DFT results

| formula | symmetry | system | theory | remark | result |
|---|---|---|---|---|---|
| Sc6Ge2TeS3 | C2/m | - | DFT-r2SCAN | - | real part of the dielectric constant at a wavelength of 633 nm 4.7; imaginary part of the dielectric function at 633 nm 12 |
| Zn2GaAl9 | P4/mmm | - | DFT-r2SCAN | - | Al 3p orbital occupancy per atom 2.2; occupied Al 3p band centre relative to EF -4.61 eV |
| tetragonal Cu2WS4(001) with a cubic MgAg(100) overlayer | - | - | r²SCAN+rVV10 | this method failed a lab check: work of separation | work of separation per unit area 0.734 J/m² |
| Ir(001) on YAlO3(100) (orthorhombic perovskite structure) | - | - | r²SCAN+rVV10 | - | equilibrium interface separation deq 1.90 Å |
| Ba2YAlTe5 | Cmc21 | - | r²SCAN+rVV10 | - | nearest-neighbour bond length d(Al–Te) 2.57 Å; nearest-neighbour bond length d(Y–Te) 2.99 Å; nearest-neighbour bond length d(Ba–Te) 3.43 Å |
| NbMoPd4 | Pmmm | - | DFT-r2SCAN | - | density of states at the Fermi energy 0.63 per eV per atom |
| CoAlO3 | R-3 | - | r²SCANh | - | calculated smallest direct band-gap energy Eg,dir 3.72 eV; calculated density 5.27 g/cm^3; ΔE vs. competing phases 40 meV per atom |
| TaMnCoAl | F-43m | +0.8% biaxial strain parallel to (110) | DFT-HSE06 | - | calculated smallest direct gap 1.449 eV; E_strain 2.537 meV per atom; mean in-plane stress σ∥ (positive = tensile) 3.936 GPa |